DFT results

ReMnSr2O6 in I4/mmm, tetragonal by r2SCAN meta-GGA => formation energy -2.50 eV atom⁻¹
TlCN in R3m by r2SCAN meta-GGA => formation energy 0.37 eV atom⁻¹
BaSnB2O6 in Pa-3, cubic by r2SCAN+rVV10 => formation energy -2.58 eV atom⁻¹
CuAc2CsSeS3 in R3m, rhombohedral by r2SCAN meta-GGA => formation energy -1.83 eV atom⁻¹
Sn4MnCr in P4/nbm, tetragonal by r2SCAN meta-GGA => formation energy 0.08 eV atom⁻¹
CsCl-type MgRh in Pm-3m by optB88-vdW => formation energy -0.42 eV atom⁻¹
Ta2Hf2La2N5 in R-3m, rhombohedral by r2SCAN meta-GGA => formation energy -1.53 eV atom⁻¹
Cs2SrMgBi2 in Pccm by r2SCAN+rVV10 => formation energy -0.76 eV atom⁻¹